Formula & Symmetry & Theory & Lowest ω$_{opt}$(Γ) (< 0 if imaginary) [cm⁻¹] \\
\hline
V$_{8}$Pd & No. 139 & DFT-r2SCAN & 145.0 \\